Calculated properties

titanium aluminum boride Ti3AlB4 (space group Pmmm) by r2SCAN → bulk elastic modulus 201 GPa
Cs2BeSiS4 (space group Fddd) by HSE06 → computed minimum direct band gap 4.66 eV, computed E_g^SOC 4.42 eV
LaIr2GeP (space group Cmme), Pb_Ge defect, 1 out of 6 by PET-MAD-S 1.6 (machine-learned potential) → ΔE_sub 1.54 eV
La6PdAu intermetallic (space group I4/mmm) by r2SCAN → computed electronic band gap 0.00 eV
SrGaAsO (space group P63mc), at 600 K by r2SCAN → lattice thermal conductivity (k_L) 4.0 W/mK, phonon thermal conductivity of the isotopically pure crystal 4.1 W/mK, lattice thermal conductivity at a grain size of 100 nm 3.2 W/mK, phononic thermal diffusivity 2.1 mm²/s, heat capacity at constant volume (C_v) 1.94 MJ/(m³ K), anharmonic phonon line width in % of frequency (heat-capacity-weighted average) 2.3
tantalum oxide TaO2 (space group I41/a) by r2SCAN → electron effective mass in the ab plane 0.54 mₑ, c-axis electron effective mass 1.3 mₑ
TcOsGa2AlGe (space group C2), (100) surface by r2SCAN → surface energy 1.86 J m-2
Ag8InGa4 intermetallic (space group C2/m) by r2SCAN → bandwidth of hyperbolic dispersion 0.00 eV, mean ε2 over 800–2500 nm (interband only, no Drude term) 61
junction between In0.5625Al0.4375P and AlAs0.8125P0.1875 on a (001) In0.5625Al0.4375P substrate by HSE06 with spin–orbit coupling → barrier height for holes going from the first layer to the second layer -0.134 eV, computed energy gap of the first layer 2.185 eV, computed energy gap of the second layer 1.883 eV
BaSr2Zn (space group P4mm) by PET-OMAD-S (machine-learned potential) → lowest zone-centre optic mode frequency (negative when imaginary) 49.04 1/cm
VCuAu2 intermetallic (space group P4/mmm) by r2SCAN → computed E_g^SOC 0.00 eV
C20H12Cl2N2Pd (space group P-1) by HSE06 → computed minimum direct band gap 2.83 eV, computed E_g^SOC 2.70 eV
molybdenum cobalt germanide MoCoGe (space group Pnma) by r2SCAN → modulus of the cobalt nuclear quadrupole coupling e²Qq/h 15.3 MHz, position of the highest-frequency peak in the cobalt NQR spectrum 3.24 MHz, EFG V_zz (Ge) -1.91 ×10²¹ V/m², η_Q(Ge) 0.83, modulus of the germanium nuclear quadrupole coupling e²Qq/h 9.03 MHz, position of the highest-frequency peak in the germanium NQR spectrum 1.42 MHz
Hf3GeP2 (space group Immm) by r2SCAN → Hf–P nearest-neighbor distance 2.60 angstrom, Hf–Ge nearest-neighbor distance 2.64 angstrom
Sr6S5Se (space group C2/m), +2.25% (001) biaxial strain by MACE-MPA-0 (machine-learned potential) → atomic volume 29.2 Å³ per atom
yttrium nickel aluminum silicide Y2NiAl4Si2 (space group I4/mmm) by r2SCAN → modulus of elasticity in shear 71.9 GPa, Young's modulus of elasticity 174 GPa, ν 0.21, ρ 4.13 g/cc, inverse volume compressibility 101 GPa, universal anisotropic index 0.04
cubic LuMg(110) deposited on cubic Mo(110) by r2SCAN+rVV10 → ideal work of separation 3.39 J m-2, smallest cross-interface atomic separation 2.79 angstrom, contact potential across the interface -0.72 eV
rubidium lead copper chloride RbPbCuCl6 (space group C2) by HSE06 → computed minimum direct band gap 0.99 eV, computed E_g^SOC 0.93 eV
TiMo2Se4S2 (space group P3m1) by r2SCAN+rVV10 → intraband plasma frequency 0.66 eV, Fermi velocity v_F (rms) 1.27 ×10⁵ m/s, ρ_0λ product 172 ×10⁻¹⁶ Ω m², lowest plasma frequency ω_p 0.22 eV, largest principal plasma frequency 0.79 eV, ρλ product along the best axis 118 ×10⁻¹⁶ Ω m²
manganese phosphide Mn3P (space group I4/mmm) by r2SCAN → modulus of elasticity in shear 59 GPa, Young's modulus of elasticity 148 GPa
LaSnN2I (space group P21/m), at 2 GPa by r2SCAN (remark: without LO-TO splitting) → highest phonon wavenumber at q = 0 (without LO–TO splitting) 687 1/cm
indium sulfide InS (space group R3m) by r2SCAN → energy separation between the two highest valence bands 1.11 eV
MgGaMoO4 (space group Imma) by HSE06 → largest magnitude of the magnetisation integrated over one Mo-centred atomic sphere 1.60 μB
titanium niobium carbide TiNbC (space group P3m1) by r2SCAN → ρ 6.22 g/cc